Calculations on CaZrPt (space group P4/nmm) with r2SCAN meta-GGA (remark: metallic, and in good metals electrons carry most of the heat) yield a bulk over shear modulus of 2.75, a longitudinal sound speed of 3.88 km/s, a transverse sound speed of 1.92 km/s, a mean sound speed of 2.16 km/s, a Debye temperature of 218 K and a minimum lattice thermal conductivity of 0.49 W/(m K).
Calculations on Pb2B2O5 (space group P1, No. 1) with r2SCAN meta-GGA yield a bulk over shear modulus of 1.79, a longitudinal sound speed of 3.54 km/s, a transverse sound speed of 2.00 km/s, a mean sound speed of 2.22 km/s, a Debye temperature of 278 K and a minimum lattice thermal conductivity of 0.74 W/(m K).
With r2SCAN meta-GGA, we obtain for LaPd2P2 (space group I4/mmm, No. 139) (remark: metallic, and in good metals electrons carry most of the heat) a bulk over shear modulus of 2.30, a longitudinal sound speed of 5.17 km/s, a transverse sound speed of 2.71 km/s, a mean sound speed of 3.04 km/s, a Debye temperature of 347 K and a minimum lattice thermal conductivity of 0.87 W/(m K).
Calculations on Mg2Zn7 (space group R-3m, No. 166) with r2SCAN meta-GGA (remark: metallic, and in good metals electrons carry most of the heat) yield a bulk over shear modulus of 2.03, a longitudinal sound speed of 4.65 km/s, a transverse sound speed of 2.53 km/s, a mean sound speed of 2.83 km/s, a Debye temperature of 335 K and a minimum lattice thermal conductivity of 0.85 W/(m K).
Calculations on MgGeTeO6 (space group P-31c) with r2SCAN meta-GGA yield a bulk over shear modulus of 1.75, a longitudinal sound speed of 6.68 km/s, a transverse sound speed of 3.80 km/s, a mean sound speed of 4.23 km/s, a Debye temperature of 569 K and a minimum lattice thermal conductivity of 1.6 W/(m K).
With r2SCAN meta-GGA, we obtain for Cs2ZnRu(CN)6 (space group Fm-3m, No. 225) a bulk over shear modulus of 6.09, a longitudinal sound speed of 4.79 km/s, a transverse sound speed of 1.76 km/s, a mean sound speed of 2.00 km/s, a Debye temperature of 224 K and a minimum lattice thermal conductivity of 0.66 W/(m K).
Calculations on La2GeS5 (space group P2_1/c, No. 14) with r2SCAN+rVV10 yield a bulk over shear modulus of 2.51, a longitudinal sound speed of 4.72 km/s, a transverse sound speed of 2.41 km/s, a mean sound speed of 2.70 km/s, a Debye temperature of 273 K and a minimum lattice thermal conductivity of 0.61 W/(m K).
Calculations on NiPt5Se12 (space group C2/m, No. 12) with r2SCAN+rVV10 yield a bulk over shear modulus of 1.75, a longitudinal sound speed of 3.05 km/s, a transverse sound speed of 1.74 km/s, a mean sound speed of 1.93 km/s, a Debye temperature of 207 K and a minimum lattice thermal conductivity of 0.47 W/(m K).
Calculations on Ag7Au3 (space group C2/m, No. 12) with r2SCAN meta-GGA (remark: metallic, and in good metals electrons carry most of the heat) yield a bulk over shear modulus of 3.82, a longitudinal sound speed of 3.51 km/s, a transverse sound speed of 1.55 km/s, a mean sound speed of 1.74 km/s, a Debye temperature of 201 K and a minimum lattice thermal conductivity of 0.55 W/(m K).
Calculations on Y2As (space group Pnma, No. 62) with r2SCAN+rVV10 (remark: metallic, and in good metals electrons carry most of the heat) yield a bulk over shear modulus of 1.59, a longitudinal sound speed of 4.70 km/s, a transverse sound speed of 2.75 km/s, a mean sound speed of 3.05 km/s, a Debye temperature of 307 K and a minimum lattice thermal conductivity of 0.65 W/(m K).
Calculations on Y6Si2PSe3 (space group C2/m) with r2SCAN meta-GGA (remark: metallic, and in good metals electrons carry most of the heat) yield a bulk over shear modulus of 1.47, a longitudinal sound speed of 5.47 km/s, a transverse sound speed of 3.27 km/s, a mean sound speed of 3.62 km/s, a Debye temperature of 371 K and a minimum lattice thermal conductivity of 0.79 W/(m K).
Calculations on Sc8CSe4S3 (space group R-3m) with r2SCAN meta-GGA (remark: metallic, and in good metals electrons carry most of the heat) yield a bulk over shear modulus of 1.48, a longitudinal sound speed of 6.54 km/s, a transverse sound speed of 3.89 km/s, a mean sound speed of 4.31 km/s, a Debye temperature of 486 K and a minimum lattice thermal conductivity of 1.1 W/(m K).